{"formula": "In2SiO5", "sg": "Pnnm", "case": "temperature: 300, mass of: In, mass: 27.0", "xc": "Boltzmann equation in r²SCAN, with In's mass set to 27", "share of κ_lat due to interband phonon tunnelling at 300 K (r2SCAN, Boltzmann equation, mass substitution on one element) [%]": 6.95, "relative weight of four-phonon processes in the scattering of heat-conducting phonons at 300 K after changing the mass of one atomic species (r2SCAN Boltzmann transport) [%]": 8.2, "phonon mean free path at 50% cumulative lattice thermal conductivity at 300 K (BTE, r2SCAN, one element's mass changed) [nm]": 50.8, "κ_L along a at 300 K (BTE, r2SCAN, one element's mass modified) [W m⁻¹ K⁻¹]": 5.82, "κ_l,b (300 K, BTE, r2SCAN, mass substitution on one element) [W m⁻¹ K⁻¹]": 9.81, "phonon thermal conductivity in the c direction at 300 K from the BTE with r2SCAN force constants and one element assigned a different mass [W m⁻¹ K⁻¹]": 8.91}
{"formula": "C6H5FN2O4", "sg": "Pc", "xc": "r²SCAN+rVV10", "remark": "elastically unstable", "elastic constant C46 [GPa]": -0.7}
{"formula": "C12H12CdO6", "sg": "C2221", "case": "(0 1 1) surface, top layer H, then HO", "xc": "r²SCAN+rVV10", "outward relaxation of surface H atoms relative to the slab center [angstrom]": -0.25}
{"formula": "antiperovskite AlSm3C", "xc": "r²SCAN + spin-orbit coupling", "remark": "The undoped crystal's own electrons and holes change the coefficient by 10 μV/K or more up to 10²⁰ per cm³ at 300 K, up to 10²¹ at 600 K and up to 10²¹ at 900 K, and the second set's often at heavier doping and lower temperature too. Those values hang on the overlap, and on giving electrons and holes the same relaxation time. r2SCAN can close a real gap", "undoped electrical conductivity over relaxation time at 300 K [×10¹⁸ per Ω m s]": 23, "undoped electrical conductivity over relaxation time at 600 K [×10¹⁸ per Ω m s]": 34, "undoped electrical conductivity over relaxation time at 900 K [×10¹⁸ per Ω m s]": 48}
{"formula": "Hf3GeO8", "sg": "P-43m", "xc": "r²SCAN, of the electrons alone, at long wavelengths", "Δn": 0.000, "index of refraction": 2.142}
{"formula": "AgSbTe2", "sg": "Amm2", "xc": "LDA", "D(E) averaged from about 0.2 eV below to about 0.2 eV above E_F [states/eV per atom]": 0.436, "mean Fermi velocity ⟨v_F⟩ [10⁵ m/s]": 6.648}
{"formula": "P-31m Ta2N (10-10)/R-3m CaCN2 (01-12) Schottky contact", "xc": "r²SCAN+rVV10 with HSE06 band edges", "remark": "this method failed a lab check: a barrier's change between two metals on one substrate", "n-type Schottky barrier [eV]": 1.89, "p-type Schottky barrier [eV]": 2.96}
{"formula": "Be2Cs2S3", "sg": "C2/c", "xc": "r²SCAN + spin-orbit coupling", "valence-band spin splitting Δ_v [meV]": 0.00, "valence-band spin-splitting coefficient α [eV Å]": 0.00, "conduction-band spin splitting [meV]": 0.00, "CB spin-splitting coefficient α [eV Å]": 0.00}
{"formula": "Pd3Mg9Ba", "sg": "C2/m", "xc": "r²SCAN", "bulk modulus B [GPa]": 50}
{"formula": "InScSr", "sg": "P63/mmc", "xc": "r²SCAN", "reflectance dip wavelength [nm]": 480, "reflectivity at the dip [%]": 38}
{"formula": "GeMo2N4", "sg": "Fdd2", "xc": "r²SCAN", "theoretical density [g/cm3]": 7.05, "energy relative to the most stable decomposition products [meV atom⁻¹]": 41, "cohesive energy [eV/atom]": 5.29, "DOS at E_F [per eV per atom]": 0.18}
{"formula": "MgInSn2", "sg": "P4/mmm", "xc": "r²SCAN", "mean atomic volume [A^3/atom]": 25.4}
{"formula": "La2AsSe", "sg": "R-3m", "xc": "r²SCAN+rVV10", "modulus of the arsenic nuclear quadrupole coupling e²Qq/h [MHz]": 8.23, "highest As NQR frequency [MHz]": 4.11, "principal component of the electric field gradient at the selenium site [×10²¹ V/m²]": -1.17, "electric field gradient asymmetry η at the selenium nucleus": 0.00}
{"formula": "CaSiTeO6", "sg": "P-6c2", "case": "+4.5% uniaxial strain along [0001], other dimensions held", "xc": "AM05", "strain energy per atom [meV atom⁻¹]": 10.21, "tension-positive uniaxial stress [GPa]": 6.225}
{"formula": "Fe3TiP6O24", "sg": "R3", "xc": "HSE06", "largest unsigned sphere-projected magnetic moment among iron sites [μ_B]": 4.09, "largest unsigned sphere-projected magnetic moment among oxygen sites [μ_B]": 0.38}
{"formula": "Rb3InSi5O12(OH)2", "sg": "Cc", "xc": "r²SCAN", "n(H 1s) per atom summed over filled states": 0.3, "barycentre of the filled part of the H 1s band referenced to the valence band edge E_v [eV]": -5.37, "n(Si 3p) per atom summed over filled states": 0.9, "barycentre of the filled part of the Si 3p band referenced to the valence band edge E_v [eV]": -4.55, "n(O 2p) per atom summed over filled states": 5.2, "barycentre of the filled part of the O 2p band referenced to the valence band edge E_v [eV]": -2.53}
{"formula": "InZn3Sr2", "sg": "Cm", "xc": "r²SCAN", "shear modulus of elasticity [GPa]": 22.9, "elastic modulus [GPa]": 57.2, "negative ratio of transverse to axial strain": 0.25, "theoretical density [g/cm3]": 5.33, "inverse volume compressibility [GPa]": 36.6, "universal elastic anisotropy (A_U)": 0.34}
{"formula": "TaIn2BiO8", "sg": "Cmmm", "case": "at 600 kelvin", "xc": "r²SCAN", "lattice contribution to the thermal conductivity parallel to a [W m⁻¹ K⁻¹]": 5.3, "b-axis lattice thermal conductivity [W m⁻¹ K⁻¹]": 3.9, "lattice thermal conductivity along [001] [W m⁻¹ K⁻¹]": 7.1}
{"formula": "Cu2C5NH4SCl", "sg": "Pc", "xc": "r²SCAN + spin-orbit coupling", "valence-band spin splitting Δ_v [meV]": 12, "conduction-band spin splitting [meV]": 0.00}
{"formula": "Li2RbCs3P2", "sg": "Pm", "case": "+1.5% strain applied along the [100] axis", "xc": "r²SCAN", "lowest q = 0 optical phonon frequency ν_opt (minus sign if imaginary) [1/cm]": 36.96, "orientationally averaged electronic relative permittivity ε_r,∞": 5.451, "mean long-wavelength refractive index": 2.335}
{"formula": "ScBi3O6", "sg": "P21/c", "case": "(010) surface, 12.3 Å film", "xc": "HSE06", "surface formation energy [J/m2]": 0.40}
{"formula": "AlPd6Se2", "sg": "I4mm", "xc": "r²SCAN", "formation energy per atom [eV/atom]": -0.45}
{"formula": "Zn3MgS3Te", "sg": "P3m1", "xc": "GW (G0W0 from HSE06)", "calculated lowest direct bandgap [eV]": 1.722}
{"formula": "Sn2PdLa2", "sg": "C2/m", "xc": "r²SCAN", "interband contribution to ε_2 at 3 eV": 11, "interband contribution to ε_2 at 5 eV": 8.2}
{"formula": "YLiH4", "sg": "P2/c", "xc": "r²SCAN+U ΔSCF, scaled to measurement", "estimated lowest 4f→5d absorption energy of Ce³⁺ [eV]": 1.78}
{"formula": "Zn2HgTl3F9", "sg": "P-3m1", "xc": "r²SCAN", "distance to the convex hull [meV atom⁻¹]": 5, "cohesive energy [eV/atom]": 3.32, "theoretical density [g/cm3]": 8.08, "energy of formation including the spin-orbit interaction [eV/atom]": -2.101}
{"formula": "Cs2S2O6", "sg": "P63mc", "xc": "r²SCAN", "CBM effective mass [m0]": 0.89}
{"formula": "Bi2Se3", "sg": "P21/m", "xc": "r²SCAN+rVV10 and r²SCAN", "wavenumber of the most intense infrared band [1/cm]": 77, "IR intensity of the most intense mode [km/mol]": 930, "sum of infrared (IR) band intensities [km/mol]": 2238, "wavenumber of the highest-lying longitudinal polar phonon [1/cm]": 187}
{"formula": "NbInBa2O6", "sg": "P4/mmm", "xc": "r²SCAN shifted to the HSE06 gap", "n_o(589 nm)": 2.15, "index of refraction along c at a wavelength of 589 nm": 2.21}
{"formula": "Al3Ba3P5", "sg": "R-3c", "case": "(01-12) surface, top layer Al, then P and Ba", "xc": "r²SCAN+rVV10", "surface formation energy [J/m2]": 0.65}
{"formula": "Fe4P3O12", "sg": "Cc", "xc": "r²SCAN+U", "maximum on-site magnetic moment [μ_B]": 3.98, "μ_0M_s [T]": 0.00, "E(lowest non-FM order) − E(FM) [meV per magnetic atom]": -17}
{"formula": "LaFeGe", "sg": "P4/nmm", "xc": "HSE06", "mean atomic volume [A^3/atom]": 20.7}